* monoclinic In7Sn3 (C2/m): r2SCAN meta-GGA width of hyperbolic range 0.00 eV, mean interband ε2 from 800 to 2500 nm 91